{"formula": "GeZr4S3Se7", "sg": "P3m1", "xc": "HSE06+D3(BJ)", "unit cell volume (Z = 1) [Å³]": 338.1}
{"formula": "LiLa2NbO6", "sg": "P2_1/c, monoclinic", "xc": "r2SCAN", "conventional cell volume [Å³]": 258.0, "number of atoms in the cell": 20}
{"formula": "CsKSb2O4", "sg": "C2, monoclinic", "xc": "r2SCAN", "unit-cell volume (16 atoms) [Å³]": 362.7}
{"formula": "CaAl2Si2O8", "sg": "P-3c1", "xc": "PBE", "unit cell volume (Z = 2) [Å³]": 343.9}
{"formula": "Li4AgInSn2", "sg": "R-3m, rhombohedral", "xc": "PBEsol", "volume of the conventional unit cell (hexagonal axes, Z = 3) [Å³]": 425.7}
{"formula": "YPt3P", "sg": "I4mm, tetragonal", "xc": "r2SCAN", "unit cell volume (10 atoms) [Å³]": 173.4}
{"formula": "Y2ZrO5", "sg": "C2/c", "xc": "PBE", "volume of the conventional unit cell [Å³]": 464.3, "number of formula units Z": 4}
{"formula": "Y2ZrSe5", "sg": "Pnma", "xc": "r2SCAN", "volume of the conventional unit cell (Z = 4) [Å³]": 751.0, "volume per atom [Å³]": 23.47}
{"formula": "Cu5Au4", "sg": "P-1", "xc": "r2SCAN", "unit cell volume [Å³]": 129.2, "number of atoms in the cell": 9, "volume per atom [Å³]": 14.35}
{"formula": "A15 iron", "xc": "PBEsol", "conventional cell volume (8 atoms) [Å³]": 87.41, "volume per atom [Å³]": 10.93}
{"formula": "U5C3S2", "sg": "R-3m, rhombohedral", "xc": "r2SCAN", "conventional cell volume (hexagonal axes) [Å³]": 540.0, "number of formula units Z": 3}
{"formula": "alpha-cristobalite silica", "sg": "P4_12_12, tetragonal", "xc": "rigid-ion Morse (force field)", "cell volume [Å³]": 159.4, "number of atoms in the cell": 12}